Simulation summary

formula & space group & system & functional & enthalpy of formation [eV/atom] \\
\hline
TaAu$_2$ & Immm & - & r²SCAN & -0.06 \\
Rb2AuRhF6 & Fm-3m & - & r2SCAN+rVV10 & -2.08 \\
Na$_3$YF$_6$ & Pmn2$_1$ & NSP calculation & r²SCAN & -3.51 \\
K$_2$AsF$_5$ & Cmcm & - & r²SCAN & -2.69 \\
ScInN$_2$ & P3m1 & 3/3 superlattice & PET-OMAD-S (machine-learned potential) & -0.91 \\
CeMg$_8$Al & C2/m & - & PBE & -0.03 \\
Pr$_2$Ni$_2$In & P4/mbm & - & r²SCAN & -0.41 \\
Al$_2$NP & P3m1 & - & r²SCAN & -0.81 \\
IrCuAl & F$\bar{4}$3m & - & PET-OMAD-S (machine-learned potential) & 0.03 \\
FeCo$_3$P$_4$ & Pmc2$_1$ & - & r²SCAN & -0.50 \\
η-Mo$_3$Mn$_3$C & - & - & r²SCAN & -0.05 \\
TlHf$_2$N$_3$ & P$\bar{3}$m1 & - & r2SCAN+rVV10 & -1.41 \\
ZnMn$_2$F$_6$ & C2/m & - & r²SCAN & -2.79 \\
BiMnO$_2$Cl & Cm & - & r2SCAN+rVV10 & -1.38 \\
CdZnSe$_2$ & P$\bar{4}$m2 & - & PET-MAD-S 1.6 (machine-learned potential) & -0.81 \\
MnGeTe$_2$ & I4$_1$/amd & - & r2SCAN+rVV10 & -0.26 \\